Calculated properties

At the r2SCAN meta-GGA level, AgZn3GaS5(021) [P1, #1] (terminated by AgZn3GaS4 over S, from the bulk band edges) shows a surface electron affinity of 3.9 eV.
At the r2SCAN+U level, ZnCrRhO4 [Imma, #74] shows an energy above hull of 0.0 meV/atom and a density of 6.33 g/cm³.
According to r2SCAN+rVV10, RbSbBr6 [C2/c] has a mean Bader charge (Rb) of 0.88 e, a mean Bader charge (Sb) of 1.83 e and a mean Bader charge (Br) of -0.45 e.
At the r2SCAN + spin-orbit coupling level, niobium hemicarbide [P-3m1, #164] (remark: The undoped crystal's own electrons and holes change the coefficient by 10 μV/K or more up to 10²¹ per cm³ at 300 K, up to 10²¹ at 600 K and up to 10²¹ at 900 K, and the second set's often at heavier doping and lower temperature too. Those values, of which some even have their sign reversed, hang on the overlap, and on giving electrons and holes the same relaxation time. r2SCAN can close a real gap. HSE06 gives these bands no gap) shows a undoped conductivity over relaxation time (a, 300 K) of 170 ×10¹⁸ per Ω m s, a undoped conductivity over relaxation time (a, 600 K) of 180 ×10¹⁸ per Ω m s, a undoped conductivity over relaxation time (a, 900 K) of 200 ×10¹⁸ per Ω m s, a undoped conductivity over relaxation time (c, 300 K) of 200 ×10¹⁸ per Ω m s, a undoped conductivity over relaxation time (c, 600 K) of 210 ×10¹⁸ per Ω m s and a undoped conductivity over relaxation time (c, 900 K) of 230 ×10¹⁸ per Ω m s.
At the r2SCAN meta-GGA level, LaPd5In2 [Immm, #71] shows a states at the Fermi level of 0.39 per eV per atom.
According to r2SCAN meta-GGA, MgNiB4 [Cmmm] has an absorption of a small sphere in water (400 to 700 nm) of 14 μm²/μm³ and an absorption of a small sphere in water (700 to 1350 nm) of 8.8 μm²/μm³.
At the r2SCAN meta-GGA level, YRu4As12 [Im-3, #204] shows an elastic constant (C11) of 251 GPa, an elastic constant (C12) of 79.6 GPa and an elastic constant (C44) of 70.3 GPa.
According to r2SCAN+rVV10, Pm-3m HfRu(110) on F-43m AlSb(110) (remark: this method failed a lab check: work of separation) has a work of separation of 2.42 J/m².
According to r2SCAN+rVV10 and r2SCAN, ordered In0.5Ga0.5As0.5P0.5 [R3m, #160] has an elastic constant (C11) of 124 GPa, an elastic constant (C12) of 42.2 GPa, an elastic constant (C13) of 38.9 GPa, an elastic constant (C33) of 148 GPa, an elastic constant (C44) of 34.1 GPa and an elastic constant (C14) of -11.0 GPa.
According to r2SCAN meta-GGA, Co2NiSi [I-4m2, #119] has a width of hyperbolic range of 0.00 eV and a mean interband ε2 from 800 to 2500 nm of 30.
According to HSE06 hybrid DFT, a substitutional Se impurity at the Br site (Se_Br) in Cu3P4S3Br3 [Pnma, #62] (site 8d at 0.2 0.05 0.84) has a transition level above valence band (0/-1) of 1.22 eV and a transition level below conduction band (0/-1) of 1.49 eV.
According to r2SCAN meta-GGA, Tc2Al [I4/mmm, #139] has a resistivity at 300 K of a square wire 8 nm wide in r2SCAN, with any correction for spin-orbit coupling of 25.2 μΩ cm, a Drude lifetime of the electrons at 300 K in r2SCAN, with any correction for spin-orbit coupling of 14.0 fs, a phonon-limited resistivity at 77 K by Ziman's formula in r2SCAN, with any correction for spin-orbit coupling of 1.53 μΩ cm, a plasma energy in r2SCAN of 4.96 eV, a rise of the phonon-limited resistivity with temperature at 300 K in r2SCAN, with any correction for spin-orbit coupling of 0.389 % per K and a ratio of the highest to the lowest resistivity by direction in r2SCAN, with any correction for spin-orbit coupling of 1.71.
At the r2SCAN meta-GGA level, Sc2Au2CdCu [I4/mmm, #139] shows a lowest optical phonon at the zone centre (negative if imaginary) of 35.93 cm⁻¹.
At the r2SCAN meta-GGA level, Sc(TeO3)F [Pnna, #52] shows a highest polar longitudinal frequency of 839 cm-1.
At the r2SCAN + spin-orbit coupling level, n-type conduction in Sr4MgSi2N6 [Fddd, #70] shows a highest power factor over relaxation time (with a coefficient of at least 100 microvolt per K, 300 K) of 2.5 ×10¹⁰ W/(m K² s) and a highest power factor over relaxation time (with a coefficient of at least 100 microvolt per K, 600 K) of 12 ×10¹⁰ W/(m K² s).
At the r2SCAN meta-GGA level, NiPd2Se [Cmcm, #63] shows a formation energy of -0.1 eV/atom.